Compound & Symmetry & Theory & Result \\
\hline
Ti12Al3Sn & Pmmm & r²SCAN & resistivity × MFP, worst axis 17.6 ×10⁻¹⁶ Ω m²; current spin polarization -14 % \\
BaSr2Mg2 & P4/mbm & r²SCAN & resistivity × MFP, worst axis 27.0 ×10⁻¹⁶ Ω m² \\